{"compound": "CaLaIrCu", "space_group": "Amm2, No. 38", "method": "DFT (r2SCAN)", "Vzz(Ca) [×10²¹ V/m²]": -1.72, "asymmetry parameter of the electric field gradient at Ca": 0.29, "abs(CQ) for Ca [MHz]": 1.70, "highest NQR transition frequency for Ca [MHz]": 0.361, "asymmetry parameter of the electric field gradient at La": 0.93}
{"compound": "P-6m2 InSe(0001) on Fm-3m K2PdCl6(111)", "method": "r2SCAN+rVV10 with HSE06 band edges", "barrier height for holes going from InSe to K2PdCl6 [eV]": 1.89, "barrier height for electrons going from K2PdCl6 to InSe [eV]": 0.86}
{"compound": "CaTi(PO4)2", "space_group": "P-3m1", "method": "DFT (r2SCAN)", "in-plane (ab) hole effective mass [m₀]": 9.5, "effective mass of holes in the c direction [m₀]": 4.4}
{"compound": "AgMgRhF6", "space_group": "P-31c, No. 163", "system": "at 300 K", "method": "DFT (r2SCAN)", "median mean free path Λ of thermal energy carriers [nm]": 8.8, "median phonon group velocity (heat-carrying modes) [km/s]": 1.7, "median relaxation time τ of the heat carriers [ps]": 5.2}
{"compound": "Rb4MnSbCl12", "space_group": "P4/mmm, No. 123", "method": "r2SCAN+U+rVV10", "Mn-site μ_spin magnitude (incl. SOC) [μB]": 3.76}
{"compound": "AlSCl", "space_group": "Pca21, No. 29", "method": "r2SCAN+rVV10", "formation enthalpy [eV atom⁻¹]": -1.5}
{"compound": "Zr3IrGa5", "space_group": "P31m, No. 157", "system": "Sn-on-Ga substitution (12-fold site), 1 in 15", "method": "DFT (r2SCAN)", "energy of substitution [eV]": 1.0}
{"compound": "AuInS2", "space_group": "Ibam, No. 72", "method": "hybrid DFT (HSE06)", "calculated bandgap [eV]": 2.3}
{"compound": "K2SiO2(NH2)2", "space_group": "P21/c, No. 14", "method": "DFT (r2SCAN)", "bulk modulus [GPa]": 31}
{"compound": "CaTaO2N", "space_group": "Pmc21", "system": "at 600 K", "method": "DFT (r2SCAN)", "wavenumber below which vibrational modes carry 50% of the heat current [cm^-1]": 71, "wavenumber below which vibrational modes carry 90% of the heat current [cm^-1]": 620}
{"compound": "glassy Hf0.53Y0.33Zr0.14O1.835", "method": "r2SCAN with HSE06's shift", "remark": "a learned potential made the glass", "calculated band gap energy by the Tauc method [eV]": 5.427, "refractive index at 633 nm": 2.065}
{"compound": "Li on AlGaN2(000-1)", "method": "r2SCAN with HSE06 band edges", "remark": "this method failed its lab check", "Ec − EF at the interface [eV]": 1.55, "EF − Ev at the interface [eV]": 2.64}